r²SCAN+U gives CsSrCrF$_{6}$ (#74) a Sr NQCC (absolute value) of 64.9 MHz, a frequency of the uppermost Sr NQR line of 10.2 MHz, a V$_{zz}$(Cr) of 5.63 ×10²¹ V/m², a quadrupole asymmetry parameter for chromium of 0.01, a Cr NQCC (absolute value) of 20.4 MHz and a frequency of the uppermost Cr NQR line of 10.2 MHz.
r2SCAN meta-GGA gives BaSr$_{2}$(PO$_{4}$)$_{2}$ (#166) a Sr NQCC (absolute value) of 11.3 MHz, a frequency of the uppermost Sr NQR line of 1.88 MHz, a V$_{zz}$(P) of -0.79 ×10²¹ V/m² and a quadrupole asymmetry parameter for phosphorus of 0.00.
r2SCAN meta-GGA predicts that Ni$_{3}$Zn$_{2}$Al$_{2}$ (#166) has an Al NQCC (absolute value) of 8.79 MHz and a frequency of the uppermost Al NQR line of 2.64 MHz.
r2SCAN meta-GGA predicts that Ni$_{3}$ZnGa$_{3}$ (#230) has a Zn NQCC (absolute value) of 25.9 MHz, a frequency of the uppermost Zn NQR line of 7.76 MHz, a V$_{zz}$(Ga) of 8.03 ×10²¹ V/m², a quadrupole asymmetry parameter for gallium of 0.51, a Ga NQCC (absolute value) of 33.2 MHz and a frequency of the uppermost Ga NQR line of 17.3 MHz.
r2SCAN meta-GGA gives Ca$_{2}$NbNi$_{3}$As$_{4}$ (#115) a Nb NQCC (absolute value) of 10.5 MHz and a frequency of the uppermost Nb NQR line of 1.74 MHz.
r2SCAN meta-GGA gives Pd$_{4}$CuGa (#65) a Ga NQCC (absolute value) of 5.13 MHz and a frequency of the uppermost Ga NQR line of 2.57 MHz.
r²SCAN+U predicts that Pb$_{2}$VOF$_{6}$ (#15) has an O NQCC (absolute value) of 0.856 MHz and a frequency of the uppermost O NQR line of 0.251 MHz.
r2SCAN meta-GGA gives Ba$_{2}$Cu$_{2}$Ga (#71) a Cu NQCC (absolute value) of 22.7 MHz, a frequency of the uppermost Cu NQR line of 12.0 MHz, a V$_{zz}$(Ga) of 3.76 ×10²¹ V/m², a quadrupole asymmetry parameter for gallium of 0.93, a Ga NQCC (absolute value) of 15.5 MHz and a frequency of the uppermost Ga NQR line of 8.81 MHz.
r²SCAN+rVV10 predicts that C$_{11}$H$_{6}$ClMnO$_{4}$S (#2) has a S NQCC (absolute value) of 25.8 MHz, a frequency of the uppermost S NQR line of 14.4 MHz, a V$_{zz}$(Cl) of 35.0 ×10²¹ V/m², a quadrupole asymmetry parameter for chlorine of 0.15, a Cl NQCC (absolute value) of 69.2 MHz and a frequency of the uppermost Cl NQR line of 34.7 MHz.
r2SCAN meta-GGA gives Ba$_{2}$SrMgIn$_{2}$ (#26) a Mg NQCC (absolute value) of 2.70 MHz and a frequency of the uppermost Mg NQR line of 0.770 MHz.
r2SCAN meta-GGA gives rhombohedral AuCrS₂ (gold chromium sulfide) (R3̄m, #166) a S NQCC (absolute value) of 9.60 MHz and a frequency of the uppermost S NQR line of 4.80 MHz.
r2SCAN meta-GGA predicts that Rb3(B12H12)Cl (R-3m) has a Cl NQCC (absolute value) of 1.01 MHz and a frequency of the uppermost Cl NQR line of 0.507 MHz.
r²SCAN+rVV10 gives LiBa$_{2}$GeH (#11) a Ge NQCC (absolute value) of 6.45 MHz, a frequency of the uppermost Ge NQR line of 1.07 MHz, a V$_{zz}$(H) of 0.105 ×10²¹ V/m², a quadrupole asymmetry parameter for hydrogen of 0.48, a H NQCC (absolute value) of 0.0072 MHz and a frequency of the uppermost H NQR line of 0.0063 MHz.
r2SCAN meta-GGA predicts that Hf2AuZn2 (P4/mbm) has a Zn NQCC (absolute value) of 6.66 MHz and a frequency of the uppermost Zn NQR line of 1.88 MHz.
r²SCAN+rVV10 predicts that C$_{9}$H$_{7}$CrNO$_{3}$ (#2) has a Cr NQCC (absolute value) of 13.3 MHz and a frequency of the uppermost Cr NQR line of 6.66 MHz.
r2SCAN meta-GGA predicts that Sc$_{2}$MgAg (#123) has a Mg NQCC (absolute value) of 4.26 MHz, a frequency of the uppermost Mg NQR line of 1.28 MHz, a V$_{zz}$(Ag) of 6.29 ×10²¹ V/m² and a quadrupole asymmetry parameter for silver of 0.00.
r2SCAN meta-GGA gives VRuPt$_{2}$ (#123) a Ru NQCC (absolute value) of 35.6 MHz and a frequency of the uppermost Ru NQR line of 10.7 MHz.
r2SCAN meta-GGA gives La$_{2}$Au$_{4}$AlSi$_{3}$ (#115) an Al NQCC (absolute value) of 8.71 MHz and a frequency of the uppermost Al NQR line of 2.61 MHz.
r²SCAN+U gives Cr(Se$_{2}$O$_{5}$)(HSeO$_{3}$) (#62) a H NQCC (absolute value) of 0.277 MHz and a frequency of the uppermost H NQR line of 0.215 MHz.
r²SCAN+rVV10 gives Ba2Au2AsP (P-6m2) an As NQCC (absolute value) of 128 MHz, a frequency of the uppermost As NQR line of 63.8 MHz, a V$_{zz}$(P) of -8.31 ×10²¹ V/m² and a quadrupole asymmetry parameter for phosphorus of 0.00.
r2SCAN meta-GGA predicts that CaSO4 (Pmn21) has a S NQCC (absolute value) of 0.844 MHz and a frequency of the uppermost S NQR line of 0.451 MHz.
r2SCAN meta-GGA gives BaMg2Ni9 (R-3m) a Mg NQCC (absolute value) of 0.738 MHz and a frequency of the uppermost Mg NQR line of 0.221 MHz.
r²SCAN+U gives Na$_{2}$Mn$_{2}$Cl$_{3}$F$_{3}$ (#155) a Mn NQCC (absolute value) of 2.60 MHz, a frequency of the uppermost Mn NQR line of 0.780 MHz, a V$_{zz}$(Cl) of 6.48 ×10²¹ V/m², a quadrupole asymmetry parameter for chlorine of 0.18, a Cl NQCC (absolute value) of 12.8 MHz and a frequency of the uppermost Cl NQR line of 6.43 MHz.
r²SCAN+rVV10 predicts that C$_{8}$H$_{8}$O$_{2}$S$_{2}$ (#2) has a S NQCC (absolute value) of 30.0 MHz and a frequency of the uppermost S NQR line of 17.0 MHz.